Calculated properties

r2SCAN run on Y2ReAl3 (space group R-3m) finished: unit cell volume (hexagonal axes, 18 atoms) = 348.7 Å³
rev-vdW-DF2 run on TiHf₂PtSe₈ (space group P2/m) finished: unit cell volume = 280.0 Å³, number of formula units Z = 1
PBE run on Ti₂Pt₂SiGe (space group P-4m2) finished: cell volume V = 209.8 Å³, number of formula units Z = 2, volume per atom = 17.49 Å³
r2SCAN+D3(BJ) run on Au7Cu2 (space group P-62m) finished: unit-cell volume (9 atoms) = 145.1 Å³